Computed values

crystal, space group, case, functional, remark, result
LaZnSi2, #11, uniaxial strain ∥ [100]: +0.75%, r2SCAN, -, calculated band gap 0.00 eV
Ti2CAs, #194, -, r2SCAN, -, G-modulus 79 GPa; modulus of elasticity 208 GPa
ScWN3, #11, valence-band holes, r2SCAN + spin-orbit coupling, -, maximum S²σ/τ at 300 K 13 ×10¹⁰ W/(m K² s); maximum S²σ/τ at 600 K 28 ×10¹⁰ W/(m K² s); maximum S²σ/τ at 900 K 42 ×10¹⁰ W/(m K² s)
Pmmn CuTe (001) on P63/mmc Mg (10-11), -, -, r2SCAN+rVV10, -, work of separation 0.723 J/m^2; shortest nearest-neighbour distance across the interface 2.90 Å; V_CPD 0.708 eV
zinc blende gallium arsenide, -, pair made of a Te-on-As substitution and a S-on-As substitution (TeAs–SAs), HSE06, the host may rearrange around S_As–Te_As(0), binding energy of the complex for S(As)^{•} + Te(As)^{•} + 2 e⁻ -> (S(As)–Te(As))^{×} (isolated defects minus complex) 0.03 eV
InSH, #6, -, RPA@r2SCAN, -, ΔHf -0.47 eV per atom
melilite-type Ba2MnSi2O7, -, -, r2SCAN+U and HSE06, -, maximum e33 over all directions 0.03 C/m2; highest longitudinal piezoelectric charge constant d 0.3 pC/N; maximum shear piezoelectric charge constant 2.9 pC/N; absolute value of the hydrostatic piezoelectric modulus dh 0.0 pC/N; longitudinal g_max 4.2 mV m/N; largest squared thickness coupling factor 0.0 %
Mo2Ru, #164, -, PBEsol, -, elastic modulus C33 454.7 GPa; elastic modulus C44 78.07 GPa; VRH Poisson's ratio 0.382; polycrystalline longitudinal sound velocity 5.927 km s⁻¹; S-wave velocity of the polycrystalline material 2.591 km s⁻¹; elastic-constant Debye temperature TD 355.0 K
NaCuPaS3, #63, -, r2SCAN, -, size of the Cu NMR quadrupolar coupling CQ 3.32 MHz; maximum copper nuclear quadrupole resonance (NQR) frequency 1.68 MHz
NbGe, #225, -, r2SCAN, -, volume 18.0 Å³/atom
E-phase TiNiSi, -, -, r2SCAN, -, ρλ along the worst axis 144 ×10⁻¹⁶ Ω m²
BaY2NiO5(011) surface, #71, -, r2SCAN+U, -, surface energy per unit area 1.16 J/m^2
C22H8S6, #2, at 1 GPa, EV93, -, hole effective mass (harmonic mean over directions) 2.936 m₀
KLaTiOF6, P21, -, r2SCAN, -, theoretical density 3.98 g/cc; decomposition energy ΔEd (compound minus competing phases) 86 meV atom⁻¹; E_coh 5.56 eV per atom
TmCoGe, #62, -, r2SCAN, -, C44 89.6 GPa; C55 76.9 GPa; C66 75.6 GPa
V5Mo4Cr, P4/mmm, -, r2SCAN, -, unscreened Drude ħω_p 6.57 eV; smallest principal Drude plasma energy ħω_p 5.59 eV; lowest plasmon frequency 11.21 eV; solar absorptance αs (opaque) 34 %; fraction of daylight transmitted by a 10-nm-thick film 14 %; width of the energy range where the principal components of Re ε differ in sign 0.00 eV
ScMg2Cu, #139, -, r2SCAN, -, perceptual lightness L* 80; CIELAB a* 1; color parameter b* 7; chroma (C*ab) 7
Cd2V2O7, C2/m, -, HSE06, -, calculated minimum vertical gap between the valence and conduction bands 4.20 eV
C12H14Br2CdN2, #14, -, r2SCAN+rVV10, -, me* 4.50 m₀
Rb8AuIn11, #167, -, r2SCAN, -, ion-clamped dielectric constant (r²SCAN) 9.79
CuMg2GaS4, Pmn21, -, r2SCAN+rVV10, -, dn_avg/dP 1.66 10⁻³ per GPa; highest photoelastic stress coefficient 14.94 per TPa; maximum M2 (longitudinal acoustic mode) 1.17 10⁻¹⁵ s³/kg; maximum n⁷p²/(ρv) for Brillouin scattering 91.0 10⁻⁹ m² s/kg
LiCuCrF6, C2/c, -, HSE06, -, max abs(m) in Cr atomic spheres 2.39 μ_B; max abs(m) in Cu atomic spheres 0.84 μ_B
ZrCo4Ag, #216, -, r2SCAN, -, EFG tensor eigenvalue Vzz for Zr 0.00 ×10²¹ V/m²; EFG tensor eigenvalue Vzz for Co -3.27 ×10²¹ V/m²; asymmetry parameter of the electric field gradient at Co 0.00; size of the Co NMR quadrupolar coupling CQ 33.2 MHz; maximum cobalt nuclear quadrupole resonance (NQR) frequency 7.11 MHz; EFG tensor eigenvalue Vzz for Ag 0.00 ×10²¹ V/m²
gamma-Ge3N4, Fd-3m, "Cr on Ge's site, site 8a at 0.12 0.12 0.12", r2SCAN with HSE06 band edges, further charges may be stable, ε(0/2+) − Ev 1.22 eV; Ec − ε(0/2+) 2.22 eV; ε(−/0) − Ev 2.67 eV; Ec − ε(−/0) 0.77 eV; ε(2−/−) − Ev 3.42 eV; Ec − ε(2−/−) 0.02 eV
C6H16B2Cl4N2, P-1, +4.5% biaxial strain in the (001) plane, r2SCAN+D3(BJ), -, calculated minimum direct band gap 6.497 eV
Fe3Ni2, #123, -, r2SCAN, -, "ε″ (interband, 0.5 eV) 33; ε″ (interband, 0.75 eV) 9.8; ε″ (interband, 1 eV) 12; ε″ (interband, 1.25 eV) 18; ε″ (interband, 1.5 eV) 25; ε″ (interband, 2 eV) 27"
Fm-3m HfC (100) on I41md TaP (001), -, -, r2SCAN+rVV10, -, shortest nearest-neighbour distance across the interface 2.13 Å; V_CPD -0.360 eV
MnRhBi3, #65, -, PBEsol, -, ρ (I ∥ a) at 300 K 72 μΩ·cm; electrical resistivity along the b axis at 300 K 100 μΩ·cm; electrical resistivity along the c axis at 300 K 130 μΩ·cm
Dy2NiAs2, P63/mmc, -, r2SCAN + spin-orbit coupling, "The undoped crystal's own electrons and holes change the coefficient by 10 μV/K or more up to 10²¹ per cm³ at 300 K, up to 10²¹ at 600 K and up to 10²¹ at 900 K, and the second set's often at heavier doping and lower temperature too. Those values, of which some even have their sign reversed, hang on the overlap, and on giving electrons and holes the same relaxation time. r2SCAN can close a real gap. In the DFT code and without spin-orbit coupling, HSE06 gives these bands no gap", undoped electrical conductivity over relaxation time at 300 K 87 ×10¹⁸ per Ω m s; undoped electrical conductivity over relaxation time at 600 K 91 ×10¹⁸ per Ω m s; undoped electrical conductivity over relaxation time at 900 K 95 ×10¹⁸ per Ω m s
BaSrMgWO6, #216, valence-band holes, r2SCAN + spin-orbit coupling, -, maximum S²σ/τ at 300 K 34 ×10¹⁰ W/(m K² s); maximum S²σ/τ at 600 K 62 ×10¹⁰ W/(m K² s); maximum S²σ/τ at 900 K 74 ×10¹⁰ W/(m K² s)
BaLaAgTe2S, Cmcm, "(100) surface, ending in BaLaAgTe2S over BaLaAgTe2S, from the bulk band edges", r2SCAN+rVV10, -, E_vac − E_CBM 3.32 eV
Cmcm ZrTe5(010) on P63/mmc InSe(0001), -, -, r2SCAN+rVV10, -, shortest nearest-neighbour distance across the interface 3.78 Å; interfacial dipole energy -0.11 eV